perovskite CuSeO3 / r²SCAN+U+rVV10 / bulk modulus B_0 75 GPa
AgHg2AlTe4 in I-42m, at 6 GPa / HSE06 hybrid DFT / V/N 29.7 Å³ per atom
Cr5Ir6Ga in Immm / r2SCAN meta-GGA / average Cr Bader charge 0.99 e / average Ir Bader charge -0.94 e / average Ga Bader charge 0.67 e
V2RuIr5 in Pbam, 99Ru Mössbauer spectrum / r2SCAN meta-GGA / Ru isomer shift relative to Ru metal -0.05 mm/s / Ru quadrupole coupling constant -0.14 mm/s / Ru-site V_zz -1.83 ×10²¹ V/m² / η_Q(Ru) 0.22
Rb2Fe4O7 in P-31m / r²SCAN+U / average Rb Bader charge 0.83 e / average Fe Bader charge 1.85 e / average O Bader charge -1.29 e
Sr3Mg2Bi4 in C2/m / r²SCAN+rVV10 (remark: metallic, and in good metals electrons carry most of the heat) / bulk-to-shear modulus ratio 1.69 / compressional wave velocity 3.11 km/s / S-wave velocity V_S 1.79 km/s / v_m 1.98 km/s / T_D 184 K / κ_ph,min 0.36 W/mK
PbFe3(PO4)(SO4)(OH)6 in R3m / r²SCAN+U / bulk modulus B_0 73 GPa
Na2SrSeS in P-3m1, 2:2 superlattice / GGA-PBEsol / V/N 25.6 Å³ per atom
CoFeCrO4 in Imma / r²SCAN+U / Cr-site V_zz 1.15 ×10²¹ V/m² / η_Q(Cr) 0.86 / abs(C_Q) for Cr 4.17 MHz / frequency of the uppermost Cr NQR line 2.33 MHz
FeV16O41 in Pmm2 / r²SCAN+U+rVV10 / E_form -2.19 eV/atom
NaSeO2Br in P21/m / r2SCAN meta-GGA / Na-site V_zz -0.34 ×10²¹ V/m² / η_Q(Na) 0.73 / abs(C_Q) for Na 0.861 MHz / frequency of the uppermost Na NQR line 0.467 MHz / Se-site V_zz -39.5 ×10²¹ V/m² / η_Q(Se) 0.53
Na2La2Ti3O10 in I4/mmm, electrons / r²SCAN + SOC / maximum PF/τ at 300 K 4.1 ×10¹⁰ W/(m K² s) / maximum PF/τ at 600 K 8.4 ×10¹⁰ W/(m K² s) / maximum PF/τ at 900 K 15 ×10¹⁰ W/(m K² s)
(01-12) 57R-SiC surface, top layer SiC (out of Si4C4), then a half-occupied layer of Si4C4, Si3C3 (out of Si4C4), Si2C2 (out of Si3C3) and Si4C4, from the bulk band edges / HSE06 hybrid DFT / surface ionization potential (IP) 6.10 eV [observed: SiC (cubic, F-43m): surface ionisation energy = 7 eV (photoemission threshold)]
I-42d SiO2(001) on Fm-3m SrS(100) / r²SCAN+rVV10 with HSE06 band edges / valence band offset (film relative to the substrate) -3.15 eV / conduction band offset (film relative to the substrate) 1.26 eV
La2GaAl2 in C2/m / r2SCAN meta-GGA / reflectance at 450 nm 53 % / reflectance at 550 nm 51 % / reflectance at 633 nm 51 % / reflectance at 650 nm 51 %
SbSeS in Cm / HSE06+D3 / calculated band gap E_g 1.48 eV